First-principles data

Calculations on InZnMg6Ba2 (space group No. 166) with r2SCAN yield a volume of the unit cell (hexagonal axes) of 899.7 Å³ and a number of atoms in the cell of 30. With r2SCAN+SOC, we obtain for Zr2TaGe6 (space group No. 21) a volume of the unit cell of 311.6 Å³, a number of formula units Z of 2 and a volume per atom of 17.31 Å³. Calculations on Cd4Te3Se (space group No. 186) with bond-order (force field) yield a volume of the unit cell of 517.3 Å³ and a number of formula units Z of 2. Calculations on Ce2BiSbTe2 (space group P-4m2) with r2SCAN+rVV10 yield a volume of the unit cell of 185.0 Å³ and a number of formula units Z of 1. Calculations on WTaGe2Si2 (space group No. 12) with PET-OMAD-S (machine-learned potential) yield a volume of the unit cell of 175.6 Å³ and a number of formula units Z of 2. With PBEsol, we obtain for Al2O3 (space group P63/mmc) a volume of the unit cell (Z = 2) of 90.97 Å³. With r2SCAN, we obtain for HfMn3SrN5 (space group No. 63) a volume of the unit cell of 491.6 Å³ and a number of formula units Z of 4. With PBE, we obtain for BaCu8As4 (space group I4/m) a volume of the unit cell (Z = 2) of 440.4 Å³ and a volume per atom of 16.94 Å³.